{"formula": "tetragonal IrCuZn4", "sg": "#123", "xc": "r²SCAN+rVV10", "DOS within ~0.2 eV of E_F [states/eV per atom]": 0.307}
{"formula": "hexagonal SrYPd4In2", "sg": "#187", "xc": "r2SCAN", "L* value": 75, "a* value": 7, "b* value": 9, "chroma C*": 11}
{"formula": "WZ InP", "xc": "HSE06 with spin–orbit coupling", "S (undoped, 900 K) [μV/K]": -614}
{"formula": "tetragonal Ti8NiAu3", "sg": "#123", "xc": "r2SCAN", "principal EFG component V_zz at the Ni site [×10²¹ V/m²]": -2.02, "nickel electric field gradient (EFG) asymmetry parameter": 0.00, "Ni NQCC (absolute value) [MHz]": 7.91, "highest NQR transition frequency for Ni [MHz]": 3.95}